Calculated properties

[DFT (PBE)] CsBiSeTe (Pmm2): volume of the unit cell (4 atoms) = 206.8 Å³
[PET-OMAD-S (machine-learned potential)] PdPtCuAl (Fmmm): volume of the unit cell (32 atoms) = 432.1 Å³, volume per atom = 13.50 Å³
[PET-MAD-S 1.6 (machine-learned potential)] HfVSn (I4/mmm): volume of the unit cell (12 atoms) = 232.0 Å³
[r2SCAN meta-GGA] Zn6GaAl5 (Cmmm): volume of the unit cell (Z = 2) = 369.1 Å³, volume per atom = 15.38 Å³
[r2SCAN meta-GGA] CoNiAs2 (P-3m1): volume of the unit cell (Z = 1) = 55.12 Å³
[r2SCAN+U] V4SiO9 (Pc): volume of the unit cell (28 atoms) = 327.9 Å³, volume per atom = 11.71 Å³
[r2SCAN+rVV10] BaCaPCl (R3m): volume of the unit cell (hexagonal axes, 12 atoms) = 357.6 Å³, volume per atom = 29.80 Å³
[PET-OMAD-S (machine-learned potential)] titanium monosilicide (TiSi) (Cmmm): volume of the unit cell (Z = 2) = 56.36 Å³
[r2SCAN meta-GGA] Ba7H12Cl2 (P-6): volume of the unit cell = 416.2 Å³, number of atoms in the cell = 21
[r2SCANh] Sr24W8PN31 (Cm): volume of the unit cell = 2522 Å³, number of atoms in the cell = 128
[PW91] SnZrTi2O8 (Pmm2): volume of the unit cell (Z = 1) = 132.1 Å³
[r2SCAN+rVV10] Cd2In2Se5 (P21): volume of the unit cell = 510.7 Å³, number of formula units Z = 2, volume per atom = 28.37 Å³
[r2SCAN meta-GGA] Ba3Zn2Sc2P2O5 (I4/mmm): volume of the unit cell (Z = 2) = 485.5 Å³
[SevenNet-0 (machine-learned potential)] YGaN2 (P-4m2): volume of the unit cell (Z = 1) = 60.85 Å³
[DFT (PBEsol)] W3Si5C8 (P3m1): volume of the unit cell (Z = 1) = 180.4 Å³
[r2SCAN meta-GGA] In2Ga4AlSb7 (R3m): volume of the unit cell (hexagonal axes, Z = 3) = 1292 Å³
[r2SCAN meta-GGA] Pt2Si3 (Pnma): volume of the unit cell = 320.6 Å³, number of atoms in the cell = 20, volume per atom = 16.03 Å³
[HSE06+D3] C4H9NO2Te (P-1): volume of the unit cell = 333.5 Å³, number of atoms in the cell = 34, volume per atom = 9.808 Å³
[r2SCAN meta-GGA] CdZn2SSe2 (Cm): volume of the unit cell (12 atoms) = 281.2 Å³, volume per atom = 23.44 Å³
[r2SCAN+rVV10] Li2CoF4 (Cmmm): volume of the unit cell (14 atoms) = 142.1 Å³
[r2SCAN meta-GGA] La10Ge3Te3 (P-62m): volume of the unit cell (16 atoms) = 502.4 Å³
[r2SCAN meta-GGA] In5AlN6 (P2/m): volume of the unit cell = 143.6 Å³, number of atoms in the cell = 12
[DFT (PBE)] Sb3AlPAs3 (Pm): volume of the unit cell = 202.0 Å³, number of atoms in the cell = 8
[PW91] CoCu (P-6m2): volume of the unit cell = 22.84 Å³, number of formula units Z = 1
[r2SCAN meta-GGA] Zr2RuSi2 (C2/m): volume of the unit cell (Z = 4) = 339.0 Å³
[DFT (PBEsol)] Ag2CdSiSe3Te (Cm): volume of the unit cell = 420.3 Å³, number of formula units Z = 2
[vdW-DF-cx] beta-brass (CuZn) (Pm-3m): volume of the unit cell (2 atoms) = 24.90 Å³
[B3LYP] Ti5Ge3 (P63/mcm): volume of the unit cell (Z = 2) = 260.8 Å³
[r2SCAN meta-GGA] dimolybdenum phosphide (Mo2P) (Pmmn): volume of the unit cell (Z = 2) = 89.22 Å³
[r2SCAN meta-GGA] CaLa2Pd4Ga3 (P-4m2): volume of the unit cell (Z = 1) = 210.4 Å³
[DFT (PBEsol)] Ca2HfZrSbP3 (Pm): volume of the unit cell = 175.2 Å³, number of formula units Z = 1
[r2SCAN meta-GGA] BiNb11Te16 (Pm): volume of the unit cell (Z = 1) = 773.4 Å³